First-principles data

AlIn5N6 in P3m1 by PET-OMAD-S+D3(BJ) (machine-learned potential) -> volume of the conventional unit cell 172.7 Å³, number of atoms in the cell 12
In8N5P3 in P3m1 by PET-OMat-S (machine-learned potential) -> volume of the conventional unit cell (Z = 1) 313.0 Å³
Cd2Mg2CsAs3 in Pmmm by r²SCAN -> volume of the conventional unit cell 219.8 Å³, number of atoms in the cell 8
AlCu3 in I4/mmm by GGA-PBEsol -> volume of the conventional unit cell (8 atoms) 95.60 Å³
Ga2Ti3N2 in P-3m1 by r²SCAN -> volume of the conventional unit cell (7 atoms) 86.45 Å³
CuAuHf2 in P4/mmm by PET-OMAD-S (machine-learned potential) -> volume of the conventional unit cell 70.33 Å³, number of formula units Z 1
WTa2SiTe6 in Pnma by r²SCAN+rVV10 -> volume of the conventional unit cell 1028 Å³, number of atoms in the cell 40
GdFrSe4 in P4/nbm by r²SCAN+rVV10 -> volume of the conventional unit cell (12 atoms) 361.9 Å³
discandium carbide in I4_1/amd by r²SCAN+D3(BJ)-ATM -> volume of the conventional unit cell 206.4 Å³, number of formula units Z 4
ε-titanium hydride in I4/mmm by GGA-PBEsol -> volume of the conventional unit cell 41.76 Å³, number of atoms in the cell 6
AlBN2 in Amm2 by rev-vdW-DF2 -> volume of the conventional unit cell 256.0 Å³, number of formula units Z 6
TiSb in P213 by r²SCAN -> volume of the conventional unit cell 156.8 Å³, number of atoms in the cell 8, volume per atom 19.60 Å³
Ba2SrWO6 in R-3 by HSEsol -> volume of the conventional unit cell (hexagonal axes, Z = 3) 460.2 Å³, volume per atom 15.34 Å³
Sr3Sc2Li2O5Se2 in I4/mmm by r²SCAN+D3(BJ) -> volume of the conventional unit cell (28 atoms) 452.3 Å³, volume per atom 16.15 Å³
Zn2Mg4STe5 in P3m1 by GGA-PBEsol -> volume of the conventional unit cell 281.5 Å³, number of atoms in the cell 12, volume per atom 23.46 Å³
MnScNaCl6 in P312 by revPBE0 -> volume of the conventional unit cell 240.3 Å³, number of formula units Z 1, volume per atom 26.70 Å³
ZrGe2O6 in C222 by GGA-PBE -> volume of the conventional unit cell 356.0 Å³, number of atoms in the cell 18
B2 MnNi in Pm-3m by r²SCAN+rVV10 -> volume of the conventional unit cell (2 atoms) 24.66 Å³, volume per atom 12.33 Å³
Ga3NPAs in P3m1 by GGA-PBEsol -> volume of the conventional unit cell 107.4 Å³, number of atoms in the cell 6
HfCo2Si2 in I4/mmm by GGA-PBEsol -> volume of the conventional unit cell 129.6 Å³, number of atoms in the cell 10, volume per atom 12.96 Å³
lead in Fm-3m by optB86b-vdW -> volume of the conventional unit cell 123.4 Å³, number of atoms in the cell 4
WFeN2 in P-6m2 by GGA-PBEsol -> volume of the conventional unit cell 74.38 Å³, number of atoms in the cell 8
CdSr3S4 in Pm-3m by GGA-PBEsol -> volume of the conventional unit cell (8 atoms) 200.3 Å³
GaCsH4 in Pnma by r²SCAN -> volume of the conventional unit cell 463.9 Å³, number of formula units Z 4